Calculated properties

With r2SCAN, we obtain for Ga₂InPd₂La [P3̄m1, trigonal] a computed electronic band gap of 0.00 eV.
Calculations on the Ni₂PtCo(100) surface [I4/mmm, tetragonal] (7.2 Å film) with r2SCAN yield a computed electronic band gap of 0.00 eV.
Calculations on Ni₄BaO₈ [R3̄m, rhombohedral] with HSE06 yield a computed electronic band gap of 1.59 eV.
In the lab, ZnO (adamantine, P63mc) shows a band gap of 3.3 eV (300 K). Calculations on B1 zinc(II) oxide with DD-RSH-CAM with spin-orbit coupling yield a computed electronic band gap of 3.94 eV.
Calculations on PtSrBr₆ [R3̄, rhombohedral] with LDA yield a computed electronic band gap of 1.29 eV.
With HSE06, we obtain for ZrLaSbO₆ [P312, trigonal] a computed electronic band gap of 5.08 eV.
With TASK, we obtain for Ca3PbF8 [Pm-3m] (-0.8% biaxial strain in the (001) plane) a computed electronic band gap of 7.23 eV.
Calculations on a (010) film of CdGeN2 (about 14 Å thick (on the ordered crystal's own axes)) with HISS yield a computed electronic band gap of 2.87 eV.
Calculations on CsKHfSe3 [C2/c] with HSE06 yield a computed electronic band gap of 2.61 eV.
With HSE06, we obtain for Ca₂Sr₂BaF₁₀ [I4/mmm, tetragonal] a computed electronic band gap of 8.63 eV.
With HSE12s+SOC, we obtain for Cu₂Pt₃Ba [P6/mmm, hexagonal] a computed electronic band gap of 0.00 eV.
Calculations on VRb₃S₄ [Pnma, orthorhombic] with r2SCAN+rVV10 yield a computed electronic band gap of 1.97 eV.
Calculations on cesium tetraphenylborate [I4̄2m, tetragonal] with HSE06 yield a computed electronic band gap of 4.78 eV.
With HSE06, we obtain for Bi₂EuCaRb₂ [P4̄m2, tetragonal] a computed electronic band gap of 1.34 eV.
As measured, unstrained BiNbO4 (phase not stated) has a band gap of 2.6 eV. Calculations on BiNbO4 [C2/c] (+2% biaxial strain in the (001) plane) with vdW-DF-cx yield a computed electronic band gap of 2.77 eV.
Calculations on SnPb₄TeS₄ [R3m, rhombohedral] with HSE06 yield a computed electronic band gap of 0.68 eV.
Calculations on C15H16O2 [P21] with HSE06 yield a computed electronic band gap of 4.85 eV.
Calculations on InAuSe₂ [R3̄m, rhombohedral] with HSE06 yield a computed electronic band gap of 0.74 eV.
Calculations on phosphorus pentaselenide [P2₁/c, monoclinic] with r2SCAN0 yield a computed electronic band gap of 3.20 eV.
With HSE06, we obtain for In2HfF6 [P-3m1] a computed electronic band gap of 3.90 eV.
With HSE06, we obtain for Pd₂ZnNa₂O₆ [C2/m, monoclinic] a computed electronic band gap of 3.03 eV.
With GW (G₀W₀@r2SCAN), we obtain for CuSr₂O₂I [R3̄m, rhombohedral] (-2.4% biaxial strain in the (0001) plane, other dimensions held) a computed electronic band gap of 3.80 eV.
With r2SCAN+U, we obtain for K2CuP2O7 [Pnma] a computed electronic band gap of 2.51 eV.
With r2SCAN, we obtain for Co₂Sr₂CP₂ [C2/m, monoclinic] a computed electronic band gap of 0.00 eV.
With HSE06, we obtain for aragonite-type barium carbonate a computed electronic band gap of 6.29 eV.
With r2SCAN, we obtain for sodium hexafluoroplatinate [P321, trigonal] a computed electronic band gap of 3.32 eV.
With HSE06, we obtain for Np₃SrRb₄O₁₂ [Im3̄m, cubic] a computed electronic band gap of 3.54 eV.
Calculations on MnCu₃S₄ [Pmn2₁, orthorhombic] with r2SCAN yield a computed electronic band gap of 0.00 eV.
Calculations on PuRb₂CsCl₈ [P2/m, monoclinic] with HSE06 yield a computed electronic band gap of 2.29 eV.
With HSE06, we obtain for In2Ge2TeSe [R3m] a computed electronic band gap of 0.41 eV.
With r2SCAN, we obtain for Cu₅NiMo [Cm, monoclinic] a computed electronic band gap of 0.00 eV.
Calculations on Y2CoGe3 [Pmm2] with r2SCAN yield a computed electronic band gap of 0.00 eV.